Compound; Space group; Case; Theory; (S²σ/τ)_max at T = 900 K subject to abs(S) ≥ 100 μV/K [×10¹⁰ W/(m K² s)]
As2Te5; C2/m; valence-band holes; HSE06+SOC; 21